First-principles data

r²SCAN gives BaSrZr₂O₆ in Imm2 a unit cell volume of 288.5 Å³, a number of formula units Z of 2 and a volume per atom of 14.43 Å³.
r²SCAN gives PrLuO₃ perovskite a volume of the conventional unit cell (Z = 4) of 288.6 Å³.
MACE-MPA-0 (machine-learned potential) gives AgZr₂ in I4/mmm a unit-cell volume of 128.9 Å³ and a number of atoms in the cell of 6.
PET-MAD-S 1.6+D3(BJ) (machine-learned potential) gives InNH₂ in R3m a unit cell volume (hexagonal axes, 12 atoms) of 162.2 Å³ and a volume per atom of 13.52 Å³.